Simulation summary

According to DFT (PBEsol), BCT-ZnO has a volume of the conventional unit cell of 99.27 Å³ and a number of formula units Z of 4.

According to HSEsol, RuGe (ruthenium germanide) (Pm-3m) has a volume of the conventional unit cell of 26.30 Å³ and a number of atoms in the cell of 2.

At the r2SCAN meta-GGA level, Sc2ZrTe2 (scandium zirconium telluride) (I4/mmm) shows a volume of the conventional unit cell (Z = 2) of 274.3 Å³.

At the DFT (PBEsol) level, CsKLi2O2 (Cm) shows a volume of the conventional unit cell of 211.8 Å³ and a number of formula units Z of 2.

At the r2SCAN meta-GGA level, Y4RhInGe4 (yttrium rhodium indium germanide) (C2/m) shows a volume of the conventional unit cell (Z = 4) of 859.2 Å³ and a volume per atom of 21.48 Å³.

According to r2SCAN meta-GGA, CsAgClF2 (I4/mcm) has a volume of the conventional unit cell of 445.6 Å³, a number of formula units Z of 4 and a volume per atom of 22.28 Å³.

At the DFT (PBEsol) level, the Hf-Mn-Zn compound HfMn2Zn3 (P4/mmm) (remark: not the ground state) shows a volume of the conventional unit cell of 86.06 Å³ and a number of formula units Z of 1.

At the r2SCAN meta-GGA level, YBC (C2/m) shows a volume of the conventional unit cell of 168.7 Å³, a number of formula units Z of 4 and a volume per atom of 14.06 Å³.

At the PET-OMATPES (a learned potential that was trained on r²SCAN), at its own relaxed structure and not DFT's level, cubic Nb3Sn shows a volume of the conventional unit cell of 151.0 Å³ and a number of atoms in the cell of 8.

At the DFT (PBE) level, Ta3MoVC5 (R3m) shows a volume of the conventional unit cell (hexagonal axes) of 319.4 Å³ and a number of formula units Z of 3.

According to PET-OMAD-S+D3(BJ) (machine-learned potential), MgHgZn2Se4 (P-4m2) has a volume of the conventional unit cell (8 atoms) of 192.0 Å³.

According to DFT (PBE), the Dy-Mg-Pd compound Dy2MgPd2 (P4/mbm) has a volume of the conventional unit cell of 224.0 Å³ and a number of atoms in the cell of 10.